First-principles data

| formula | symmetry | system | measured | functional | remark | result |
|---|---|---|---|---|---|---|
| CaSn$_2$ | No. 166 | - | - | SCAN | doubtful: it includes the strain energy of another functional's geometry | formation energy per atom -0.5 eV per atom |
| CrRh$_6$Ir | No. 123 | - | - | r²SCAN | - | N_3d(E$_F$) of Cr in states/(eV·Cr atom) 0.92; N_4d(E$_F$) of Rh in states/(eV·Rh atom) 0.87; N_5d(E$_F$) of Ir in states/(eV·Ir atom) 1.09 |
| Zr3In | Cmcm | - | - | r²SCAN | - | formation energy per atom -0.2 eV per atom |
| GaAl$_3$BAs$_5$ | No. 160 | ε$_{biax}$ = -1.5% in the (0001) plane | - | r²SCAN+D3(BJ)-ATM | - | energy relative to the unstrained structure 5.436 meV per atom; average in-plane stress (tensile positive) -2.849 GPa |
| TaTi | P-6m2 | 1 + 1 superlattice | - | r²SCAN | - | density of states within about 0.4 eV of the Fermi energy 1.349 states/eV per atom |
| ordered Ga$_{1.5}$Al$_{0.5}$O$_3$ | No. 2 | p-type conduction | - | r²SCAN+SOC | - | thermopower S with 1e+18 carriers/cm³ at 300 K 738 μV/K; thermopower S with 1e+19 carriers/cm³ at 300 K 540 μV/K; thermopower S with 1e+20 carriers/cm³ at 300 K 344 μV/K; thermopower S with 1e+21 carriers/cm³ at 300 K 159 μV/K |
| LaTe0.733Bi0.267 | Fm-3m | random alloy | - | r²SCAN+rVV10 | - | V/N 34 Å³/atom |
| TiNiGa | No. 194 | - | - | r²SCAN | - | resistivity × MFP, worst axis 18.9 ×10⁻¹⁶ Ω m² |
| YMnS$_3$ | No. 62 | - | - | r²SCAN | - | Mn local moment 3.69 Bohr magnetons |
| Cu2BeGeS4 | I-42m | - | - | r²SCAN | - | ρ 4.08 g/cm3; energy above the convex hull of competing phases 26 meV per atom; cohesive energy (E$_{coh}$) 4.00 eV per atom |
| Rb2AgCrCl6 | Fm-3m | - | - | r²SCAN+U+rVV10 shifted to the HSE06 gap | - | photon energy at which the direct absorption coefficient reaches 10 μm⁻¹ 3.19 eV; direct absorption coefficient at 589 nm 0.00 per μm; theoretical maximum power conversion efficiency of a 0.5 μm thick solar cell from direct absorption 5.0 % |
| CoRuZnSn | No. 216 | - | - | r²SCAN | metallic, and in good metals electrons carry most of the heat | K/G 2.11; longitudinal sound velocity 5.16 km s⁻¹; shear-wave speed c$_s$ 2.78 km s⁻¹; average elastic wave velocity v$_m$ 3.10 km s⁻¹; characteristic Debye temperature Θ 380 K; κ$_{min}$ 1.0 W/m·K |
| amorphous Ti51Mg49 oxide | - | - | - | r²SCAN+rVV10 | a learned potential made the glass; this method failed its lab check; its conductivities tend to be low | thermal conductivity at 100 K from Allen-Feldman theory 0.584 W/m·K; thermal conductivity at 150 K from Allen-Feldman theory 0.879 W/m·K; thermal conductivity at 200 K from Allen-Feldman theory 1.09 W/m·K; thermal conductivity at 250 K from Allen-Feldman theory 1.24 W/m·K; thermal conductivity at 400 K from Allen-Feldman theory 1.47 W/m·K; thermal conductivity at 500 K from Allen-Feldman theory 1.54 W/m·K |
| MoAlB4 | Immm | - | - | r²SCAN | - | plasma energy ħω_p 5.31 eV; RMS Fermi velocity 5.88 ×10⁵ m/s; bulk resistivity × electron mean free path 11.4 ×10⁻¹⁶ Ω m²; lowest free-carrier plasma energy 4.41 eV; highest plasma frequency ω$_p$ in any direction 6.15 eV; best-axis ρλ 8.96 ×10⁻¹⁶ Ω m² |
| Na$_2$NdBiS$_4$ | No. 10 | - | - | r²SCAN | - | electron band mass 0.41 mₑ |
| Mg(0001) on TiB(101) | - | - | - | r²SCAN+rVV10 | - | work of separation W$_{sep}$ 2.50 J/m^2; W$_{ad}$ (capped at 2γ_metal) 1.33 J/m^2; Young's contact angle 0 degrees; equilibrium interfacial distance d$_0$ 1.48 angstrom |
| Ba$_2$Sb$_2$O$_7$ | No. 63 | - | - | r²SCAN | - | magnetic moment 0.0 μ_B/atom |
| CdV$_2$(P$_2$O$_7$)$_2$ | No. 2 | at 300 kelvin | - | r²SCAN+U | - | lattice thermal conductivity along the a axis 2.3 W/m·K; κ$_L$,b 2.2 W/m·K; c-axis phonon thermal conductivity k$_{ph}$ 1.8 W/m·K |
| SnVF4 | Cmmm | - | - | r²SCAN+U | - | valence band edge splitting ΔE$_v$ between spin channels 1.84 eV; E$_{CBM}$(opposite spin) − E$_{CBM}$ 0.03 eV |
| Ca$_5$As$_3$ | No. 193 | - | density 3.42 g/cm³ (Mn5Si3 type, X-ray density, X-ray diffraction) | r²SCAN | - | ρ 3.34 g/cm3; energy above the convex hull of competing phases -22 meV per atom; cohesive energy (E$_{coh}$) 3.69 eV per atom; density of states at the Fermi energy 0.06 per eV per atom |
| ordered GaTe$_{0.25}$Se$_{0.75}$ | No. 8 | - | - | an optimally tuned hybrid with spin-orbit coupling | - | theoretical VBM–CBM gap 1.8 eV |
| Bi$_2$GeTe$_4$(0001)/BiCuS$_2$(001) interface | - | - | - | r²SCAN+rVV10 with HSE06 band edges | - | valence band offset (Bi$_2$GeTe$_4$ relative to BiCuS$_2$) 0.77 eV |
| elpasolite Cs2NaBiF6 | Fm-3m | (111) surface, ending in half a plane of Na over CsF3, from the bulk band edges | - | r²SCAN | - | surface ionization potential (IP) 5.3 eV |
| CoIrAg$_{14}$ | No. 65 | - | - | DFT-LDA | doubtful: it includes the strain energy of another functional's geometry | formation energy per atom 0.2 eV per atom |